Task: estimate the r²SCAN+U result for Mn₂SnF₈ (manganese tin fluoride) (C2/m).
Answer: unit cell volume 278.5 Å³ and number of atoms in the cell 22

Task: estimate the PBEsol result for BaCuOS (Pmmm).
Answer: unit-cell volume 77.87 Å³, number of formula units Z 1 and volume per atom 19.47 Å³

Q: What does HSE03 give for Zr5NbB3C2 (C2/m)?
A: The cell volume V (22 atoms) is 320.7 Å³.

Task: estimate the PBEsol result for Na2GaBC2 (P-6m2).
Answer: unit cell volume (Z = 1) 74.67 Å³

Q: What does PBEsol give for CsNaSn₂O₃ (cesium sodium tin oxide) (C2)?
A: The unit-cell volume is 668.1 Å³, the number of formula units Z is 4 and the volume per atom is 23.86 Å³.

Task: estimate the r2SCAN result for Eu₂O₂S (P-3m1).
Answer: unit cell volume (5 atoms) 87.90 Å³

Task: estimate the PBEsol result for Y₂ScGa₆ intermetallic (P6/mmm).
Answer: unit-cell volume 174.7 Å³ and number of atoms in the cell 9

Task: estimate the SevenNet-0 (machine-learned potential) result for La₅O₁₂Si₂ (C2/m).
Answer: cell volume (Z = 2) 551.5 Å³

Task: estimate the PET-MAD-S 1.6 (machine-learned potential) result for Rb₂PtI₆ (rubidium platinum iodide) (Fm-3m).
Answer: volume of the unit cell (36 atoms) 1457 Å³ and volume per atom 40.47 Å³

Task: estimate the r2SCAN result for Ca₅Ge₆Hf₃O₂₈SiTe (Pm).
Answer: cell volume V 472.6 Å³, number of formula units Z 1 and volume per atom 10.74 Å³

Q: What does r2SCAN give for Pd₂Al₃Sn intermetallic (Pn-3m)?
A: The unit cell volume (12 atoms) is 220.6 Å³.

Task: estimate the PBEsol result for Rh2CdAu3Zn6 (I4mm).
Answer: unit-cell volume 356.2 Å³ and number of formula units Z 2